Simulation summary

formula, symmetry, theory, convex hull distance ΔE_hull [meV atom⁻¹], atomization energy per atom [eV atom⁻¹], Fermi-level density of states [per eV per atom], γ_band [mJ/(mol K²)], mass density [g/cm³]
MoCo3Ni12, P4/mmm, r2SCAN meta-GGA, 49, 4.70, 1.13, 42.6, 9.30
Ca2LaRh, Pnma, r2SCAN meta-GGA, 7, 3.79, 0.55, 5.20, 4.26